Simulation summary

HfCr6Ga6 (Imm2) by r2SCAN meta-GGA => number of electrons in occupied 5d states per Hf atom 3.0, Hf 5d-band center vs. EF (occupied states) -2.34 eV, number of electrons in occupied 3d states per Cr atom 5.0, Cr 3d-band center vs. EF (occupied states) -2.19 eV, number of electrons in occupied 4s states per Ga atom 1.1, Ga 4s-band center vs. EF (occupied states) -6.60 eV
Sr6CrRu2O12 (No. 12) by r²SCAN+U => number of electrons in occupied 3d states per Cr atom 4.1, Cr 3d-band center vs. EF (occupied states) -3.32 eV, number of electrons in occupied 4d states per Ru atom 5.8, Ru 4d-band center vs. EF (occupied states) -4.73 eV, number of electrons in occupied 2p states per O atom 5.1, O 2p-band center vs. EF (occupied states) -3.76 eV
Cu3Sn (No. 63) by r2SCAN meta-GGA => number of electrons in occupied 3d states per Cu atom 9.8, Cu 3d-band center vs. EF (occupied states) -3.35 eV, number of electrons in occupied 5s states per Sn atom 1.5, Sn 5s-band center vs. EF (occupied states) -8.09 eV, number of electrons in occupied 5p states per Sn atom 3.4, Sn 5p-band center vs. EF (occupied states) -4.00 eV
Hf2ZrRhAu2Al3 (No. 38) by r2SCAN meta-GGA => number of electrons in occupied 5d states per Hf atom 3.0, Hf 5d-band center vs. EF (occupied states) -2.38 eV, number of electrons in occupied 4d states per Zr atom 3.0, Zr 4d-band center vs. EF (occupied states) -2.13 eV, number of electrons in occupied 4d states per Rh atom 8.4, Rh 4d-band center vs. EF (occupied states) -3.12 eV
Hf2ZrTaN4 (P2/m) by r2SCAN meta-GGA => number of electrons in occupied 2p states per N atom 4.1, N 2p-band center vs. EF (occupied states) -6.04 eV
KCdIrCl6 (No. 149) by r²SCAN+rVV10 => number of electrons in occupied 3p states per Cl atom 5.5, centre of gravity of the occupied Cl 3p states with respect to the top of the valence band -3.02 eV
Sr(IO3)2·H2O (C2/c) by r2SCAN meta-GGA => number of electrons in occupied 1s states per H atom 0.4, centre of gravity of the occupied H 1s states with respect to the top of the valence band -6.52 eV, number of electrons in occupied 5p states per I atom 2.3, centre of gravity of the occupied I 5p states with respect to the top of the valence band -4.73 eV, number of electrons in occupied 2p states per O atom 5.0, centre of gravity of the occupied O 2p states with respect to the top of the valence band -2.08 eV
Ti2Ta4C3Sb3 (C2/c) by r2SCAN meta-GGA => number of electrons in occupied 5s states per Sb atom 1.6, Sb 5s-band center vs. EF (occupied states) -10.33 eV, number of electrons in occupied 5p states per Sb atom 3.5, Sb 5p-band center vs. EF (occupied states) -3.99 eV
Ag2GeF6 (No. 14) by r2SCAN meta-GGA => number of electrons in occupied 4d states per Ag atom 10, centre of gravity of the occupied Ag 4d states with respect to the top of the valence band -0.41 eV, number of electrons in occupied 4s states per Ge atom 0.5, centre of gravity of the occupied Ge 4s states with respect to the top of the valence band -8.61 eV, number of electrons in occupied 4p states per Ge atom 0.7, centre of gravity of the occupied Ge 4p states with respect to the top of the valence band -5.96 eV
antiperovskite Mn3PdN by r2SCAN meta-GGA => number of electrons in occupied 3d states per Mn atom 5.5, Mn 3d-band center vs. EF (occupied states) -3.32 eV, number of electrons in occupied 4d states per Pd atom 9.4, Pd 4d-band center vs. EF (occupied states) -3.24 eV, number of electrons in occupied 2p states per N atom 4.4, N 2p-band center vs. EF (occupied states) -6.17 eV
Au4Sn3Bi (Cmmm) by r2SCAN meta-GGA => number of electrons in occupied 5d states per Au atom 9.6, Au 5d-band center vs. EF (occupied states) -4.81 eV, number of electrons in occupied 5s states per Sn atom 1.7, Sn 5s-band center vs. EF (occupied states) -7.00 eV, number of electrons in occupied 5p states per Sn atom 2.5, Sn 5p-band center vs. EF (occupied states) -3.40 eV
ScPd5S (No. 123) by r2SCAN meta-GGA => number of electrons in occupied 3d states per Sc atom 1.6, Sc 3d-band center vs. EF (occupied states) -3.08 eV, number of electrons in occupied 4d states per Pd atom 9.3, Pd 4d-band center vs. EF (occupied states) -3.22 eV, number of electrons in occupied 3p states per S atom 4.4, S 3p-band center vs. EF (occupied states) -5.92 eV
Pt2ZrGa (No. 63) by r2SCAN meta-GGA => number of electrons in occupied 5d states per Pt atom 8.9, Pt 5d-band center vs. EF (occupied states) -3.93 eV, number of electrons in occupied 4d states per Zr atom 2.9, Zr 4d-band center vs. EF (occupied states) -3.10 eV, number of electrons in occupied 4s states per Ga atom 1.2, Ga 4s-band center vs. EF (occupied states) -7.57 eV
Ca2La3Sn4 (P21/c) by r2SCAN meta-GGA => number of electrons in occupied 5d states per La atom 2.1, La 5d-band center vs. EF (occupied states) -1.96 eV, number of electrons in occupied 4f states per La atom 0.1, La 4f-band center vs. EF (occupied states) -1.28 eV, number of electrons in occupied 5s states per Sn atom 1.4, Sn 5s-band center vs. EF (occupied states) -7.13 eV
Ba3AlSn3 (No. 12) by r2SCAN meta-GGA => number of electrons in occupied 5p states per Sn atom 3.5, Sn 5p-band center vs. EF (occupied states) -1.90 eV
Zr5C4N (Immm) by r2SCAN meta-GGA => number of electrons in occupied 4d states per Zr atom 2.7, Zr 4d-band center vs. EF (occupied states) -3.63 eV, number of electrons in occupied 2p states per C atom 3.3, C 2p-band center vs. EF (occupied states) -2.97 eV, number of electrons in occupied 2p states per N atom 4.2, N 2p-band center vs. EF (occupied states) -4.36 eV
NiCu5Ge2 (Pbam) by r2SCAN meta-GGA => number of electrons in occupied 3d states per Ni atom 8.9, Ni 3d-band center vs. EF (occupied states) -1.91 eV, number of electrons in occupied 3d states per Cu atom 9.7, Cu 3d-band center vs. EF (occupied states) -3.41 eV, number of electrons in occupied 4s states per Ge atom 1.6, Ge 4s-band center vs. EF (occupied states) -9.31 eV
La4Pt2Au5 (No. 10) by r2SCAN meta-GGA => number of electrons in occupied 5d states per Au atom 9.6, Au 5d-band center vs. EF (occupied states) -4.81 eV
C11H9Cl2N3O5 (P-1) by r²SCAN+rVV10 => number of electrons in occupied 2p states per N atom 2.4, centre of gravity of the occupied N 2p states with respect to the top of the valence band -6.95 eV, number of electrons in occupied 3p states per Cl atom 5.1, centre of gravity of the occupied Cl 3p states with respect to the top of the valence band -3.28 eV
Ba2In2O5 (Pmm2) by r2SCAN meta-GGA => number of electrons in occupied 2p states per O atom 5.1, centre of gravity of the occupied O 2p states with respect to the top of the valence band -1.86 eV
Sc4HfPt5 (No. 123) by r2SCAN meta-GGA => number of electrons in occupied 3d states per Sc atom 1.8, Sc 3d-band center vs. EF (occupied states) -3.04 eV, number of electrons in occupied 5d states per Hf atom 2.9, Hf 5d-band center vs. EF (occupied states) -3.74 eV, number of electrons in occupied 5d states per Pt atom 9.0, Pt 5d-band center vs. EF (occupied states) -3.92 eV
Sr2CmOsO6 (No. 14) by r2SCAN meta-GGA => per-atom curium 6d orbital population (occupied states) 1.3, occupied Cm 6d band center relative to the VBM -4.02 eV, per-atom curium 5f orbital population (occupied states) 7.1, occupied Cm 5f band center relative to the VBM -1.45 eV, number of electrons in occupied 5d states per Os atom 5.3, centre of gravity of the occupied Os 5d states with respect to the top of the valence band -4.34 eV
FeCo2Ni (No. 119) by r2SCAN meta-GGA => number of electrons in occupied 3d states per Fe atom 6.7, Fe 3d-band center vs. EF (occupied states) -3.04 eV, number of electrons in occupied 3d states per Co atom 7.8, Co 3d-band center vs. EF (occupied states) -2.70 eV, number of electrons in occupied 3d states per Ni atom 8.8, Ni 3d-band center vs. EF (occupied states) -2.20 eV
RuInSn2 (Cmcm) by r2SCAN meta-GGA => number of electrons in occupied 5s states per Sn atom 1.3, Sn 5s-band center vs. EF (occupied states) -7.59 eV, number of electrons in occupied 5p states per Sn atom 2.5, Sn 5p-band center vs. EF (occupied states) -3.71 eV
AlVMoO6 (No. 102) by r²SCAN+U => number of electrons in occupied 2p states per O atom 4.9, centre of gravity of the occupied O 2p states with respect to the top of the valence band -3.51 eV
K6Hg2O (Fm-3m) by r2SCAN meta-GGA => number of electrons in occupied 3p states per K atom 5.9, K 3p-band center vs. EF (occupied states) -15.45 eV, number of electrons in occupied 5d states per Hg atom 10, Hg 5d-band center vs. EF (occupied states) -7.55 eV, number of electrons in occupied 2p states per O atom 5.4, O 2p-band center vs. EF (occupied states) -1.94 eV
Ca2NiZn (No. 38) by r2SCAN meta-GGA => number of electrons in occupied 3d states per Ni atom 9.2, Ni 3d-band center vs. EF (occupied states) -1.44 eV, number of electrons in occupied 3d states per Zn atom 10, Zn 3d-band center vs. EF (occupied states) -7.41 eV
RbNaSe3 (No. 36) by r²SCAN+rVV10 => number of electrons in occupied 4p states per Rb atom 6.0, centre of gravity of the occupied Rb 4p states with respect to the top of the valence band -10.88 eV, number of electrons in occupied 4p states per Se atom 4.5, centre of gravity of the occupied Se 4p states with respect to the top of the valence band -2.27 eV
CuCr4TiSe8 (F-43m) by r2SCAN meta-GGA => number of electrons in occupied 4p states per Se atom 4.7, Se 4p-band center vs. EF (occupied states) -3.58 eV
TaNbIrPd (No. 47) by r2SCAN meta-GGA => number of electrons in occupied 5d states per Ta atom 3.9, Ta 5d-band center vs. EF (occupied states) -2.57 eV, number of electrons in occupied 4d states per Nb atom 4.2, Nb 4d-band center vs. EF (occupied states) -2.52 eV, number of electrons in occupied 5d states per Ir atom 7.9, Ir 5d-band center vs. EF (occupied states) -3.25 eV
NbWCrMn (No. 216) by r2SCAN meta-GGA => number of electrons in occupied 3d states per Mn atom 5.9, Mn 3d-band center vs. EF (occupied states) -2.23 eV
BiRhO3 (No. 161) by r2SCAN meta-GGA => number of electrons in occupied 2p states per O atom 4.9, centre of gravity of the occupied O 2p states with respect to the top of the valence band -4.33 eV